Simulation summary

ZnCr$_2$C (P6$_3$/mmc)
functional: r2SCAN meta-GGA
shear elastic modulus: 113 GPa
Young's modulus: 270 GPa
Poisson coefficient: 0.20
mass density: 6.67 g/cm3
hydrostatic bulk modulus: 150 GPa
universal elastic anisotropy index: 0.05

Sc7Mn6Ge8 (I4/mmm)
functional: r2SCAN meta-GGA
shear elastic modulus: 63 GPa
Young's modulus: 151 GPa

V$_7$Ge (I4/mmm)
functional: r2SCAN meta-GGA
shear elastic modulus: 64.5 GPa
Young's modulus: 171 GPa
Poisson coefficient: 0.32
mass density: 6.60 g/cm3
hydrostatic bulk modulus: 160 GPa
universal elastic anisotropy index: 0.02

Ti$_2$Cu$_2$Nd$_2$Ba$_2$O$_{11}$ (P4/mmm)
functional: r2SCAN meta-GGA
shear elastic modulus: 83.6 GPa
Young's modulus: 211 GPa
Poisson coefficient: 0.26
mass density: 6.61 g/cm3
hydrostatic bulk modulus: 142 GPa
universal elastic anisotropy index: 0.33

Ba3SiTe4Br2 (Cmc21)
functional: r2SCAN meta-GGA
shear elastic modulus: 9 GPa
Young's modulus: 24 GPa

Mg2AgB2 (R-3m)
functional: r2SCAN+rVV10
shear elastic modulus: 64 GPa
Young's modulus: 158 GPa

Mn$_3$ReHf$_2$ (P6$_3$/mmc)
functional: r2SCAN meta-GGA
shear elastic modulus: 86 GPa
Young's modulus: 215 GPa

FeMnGe$_2$ (P2$_1$)
functional: r2SCAN meta-GGA
shear elastic modulus: 51 GPa
Young's modulus: 131 GPa

Y$_{13}$La$_3$O$_{24}$ (P1)
functional: r2SCAN meta-GGA
shear elastic modulus: 59.0 GPa
Young's modulus: 155 GPa
Poisson coefficient: 0.32
mass density: 5.22 g/cm3
hydrostatic bulk modulus: 141 GPa
universal elastic anisotropy index: 0.12

Mn$_2$AgLaSr$_3$O$_9$ (I4mm)
functional: r2SCAN+U
shear elastic modulus: 64 GPa
Young's modulus: 166 GPa

RhY$_2$Se (Cmcm)
functional: r2SCAN meta-GGA
shear elastic modulus: 37.4 GPa
Young's modulus: 98.0 GPa
Poisson coefficient: 0.31
mass density: 6.51 g/cm3
hydrostatic bulk modulus: 85.8 GPa
universal elastic anisotropy index: 0.74

Zn$_2$Sr$_3$Si$_4$ (C2/m)
functional: r2SCAN meta-GGA
shear elastic modulus: 47.8 GPa
Young's modulus: 113 GPa
Poisson coefficient: 0.18
mass density: 3.99 g/cm3
hydrostatic bulk modulus: 57.8 GPa
universal elastic anisotropy index: 0.26

Bi$_3$La$_4$Se (P2/c)
functional: r2SCAN+rVV10
shear elastic modulus: 32.4 GPa
Young's modulus: 81.7 GPa
Poisson coefficient: 0.26
mass density: 7.63 g/cm3
hydrostatic bulk modulus: 57.4 GPa
universal elastic anisotropy index: 1.8

Fe3Ni2 (I4/mmm)
functional: r2SCAN meta-GGA
shear elastic modulus: 52 GPa
Young's modulus: 142 GPa
measured: Fe0.60Ni0.40 (alloy, Fm-3m): shear modulus = 72 GPa (paramagnetic-state modulus)

Zn$_3$ZrMg$_2$ (P4/mmm)
functional: r2SCAN meta-GGA
shear elastic modulus: 44.9 GPa
Young's modulus: 112 GPa
Poisson coefficient: 0.24
mass density: 5.31 g/cm3
hydrostatic bulk modulus: 72.4 GPa
universal elastic anisotropy index: 1.6

La3V2N6 (I4/mmm)
functional: r2SCAN meta-GGA
shear elastic modulus: 87.6 GPa
Young's modulus: 223 GPa
Poisson coefficient: 0.27
mass density: 6.58 g/cm3
hydrostatic bulk modulus: 163 GPa
universal elastic anisotropy index: 0.58

ReMo$_7$Si$_{16}$ (P4/mmm)
functional: DFT (PBEsol)
shear elastic modulus: 185.2 GPa
Young's modulus: 435 GPa

CrAsSe (P2$_1$3)
functional: r2SCAN meta-GGA
shear elastic modulus: 60.8 GPa
Young's modulus: 149 GPa
Poisson coefficient: 0.22
mass density: 5.95 g/cm3
hydrostatic bulk modulus: 89.2 GPa
universal elastic anisotropy index: 0.13

MgIrAl5 (P4/mmm)
functional: r2SCAN meta-GGA
shear elastic modulus: 42.2 GPa
Young's modulus: 111 GPa
Poisson coefficient: 0.32
mass density: 4.92 g/cm3
hydrostatic bulk modulus: 99.9 GPa
universal elastic anisotropy index: 2.3

Al$_3$Cu$_2$Ca$_4$ (C2/m)
functional: r2SCAN meta-GGA
shear elastic modulus: 21.7 GPa
Young's modulus: 54.1 GPa
Poisson coefficient: 0.25
mass density: 2.83 g/cm3
hydrostatic bulk modulus: 32.8 GPa
universal elastic anisotropy index: 1.3

In$_6$Sc$_5$ (Immm)
functional: r2SCAN meta-GGA
shear elastic modulus: 25.8 GPa
Young's modulus: 68.2 GPa
Poisson coefficient: 0.32
mass density: 5.90 g/cm3
hydrostatic bulk modulus: 62.0 GPa
universal elastic anisotropy index: 4.5

rutile RhO$_2$
functional: DFT (PBEsol)
shear elastic modulus: 101 GPa
Young's modulus: 269 GPa

In$_5$Co$_2$Zr$_4$ (P2/m)
functional: r2SCAN meta-GGA
shear elastic modulus: 60.7 GPa
Young's modulus: 151 GPa
Poisson coefficient: 0.25
mass density: 7.86 g/cm3
hydrostatic bulk modulus: 99.5 GPa
universal elastic anisotropy index: 0.19

AuNb$_5$Ta$_4$ (P4/mmm)
functional: r2SCAN meta-GGA
shear elastic modulus: 46.0 GPa
Young's modulus: 128 GPa
Poisson coefficient: 0.39
mass density: 12.8 g/cm3
hydrostatic bulk modulus: 189 GPa
universal elastic anisotropy index: 0.16